Al5 Ga3 N4 P4 (P1) | DFT (PBEsol) (remark: doubtful: it relaxed to a cell whose proportions differ from the given one's by over 8%) | unit cell volume (16 atoms): 240.1 Å³
Si1 U3 (Pm-3m) | r²SCAN+SOC | unit cell volume: 77.02 Å³ | number of formula units Z: 1
Ca3 Mg1 Sn1 Te5 (Imm2) | r²SCAN+rVV10 | unit cell volume (20 atoms): 618.2 Å³
Ge3 Pb1 Te4 (Cm) | hybrid DFT (HSE06) | unit cell volume (16 atoms): 473.0 Å³ | volume per atom: 29.56 Å³
Ti4NbWAl6 (C2/m) | hybrid DFT (HSE06) | unit cell volume: 380.2 Å³ | number of atoms in the cell: 24
Al2 O5 Si1 (Cmcm) | MACE-MPA-0 (machine-learned potential) | unit cell volume: 303.5 Å³ | number of atoms in the cell: 32
LuSF (P4/nmm) | DFT (r2SCAN) | unit cell volume: 91.89 Å³ | number of atoms in the cell: 6
Ba2 Pd1 S1 (R-3m) | DFT (PBEsol) | unit cell volume (hexagonal axes, 12 atoms): 388.7 Å³
Ba4 Fe1 O8 Ta1 (Cmmm) | r²SCAN+U | unit cell volume (Z = 2): 443.0 Å³
Nb4 O11 Ra4 (P4/mmm) | DFT (r2SCAN) | unit cell volume: 286.1 Å³ | number of atoms in the cell: 19
Al3 In2 Ir1 Sc3 (P-62m) | PET-OMAD-S (machine-learned potential) | unit cell volume (9 atoms): 171.8 Å³
MgH(BH4) (Pbcm) | DFT (r2SCAN) | unit cell volume: 334.6 Å³ | number of formula units Z: 4 | volume per atom: 11.95 Å³